Calculated properties

Ge1 La4 Te3 (Cmmm)
functional: r2SCAN+rVV10
centroid of the occupied Ge 4p PDOS (E_F = 0): -1.52 eV
tellurium 5s occupation number per atom: 1.6
centroid of the occupied Te 5s PDOS (E_F = 0): -11.99 eV
tellurium 5p occupation number per atom: 4.4
centroid of the occupied Te 5p PDOS (E_F = 0): -3.73 eV

Cr1 Si1 Zr1 (P4/nmm)
functional: r²SCAN
Zr 4d projected DOS at the Fermi level (states/eV per Zr atom): 0.47
Cr 3d projected DOS at the Fermi level (states/eV per Cr atom): 0.40
Si 3p projected DOS at the Fermi level (states/eV per Si atom): 0.14

GaGeSe glass (atomic ratio Ga:Ge:Se = 5:23:72)
functional: r2SCAN+rVV10
remark: a learned potential made the glass
volumetric mass density: 4.11 g/cc

Cd11 Cu1 Hg12 O24 (C2/m)
functional: r²SCAN
elastic shear modulus: 19 GPa
Young's modulus E: 51 GPa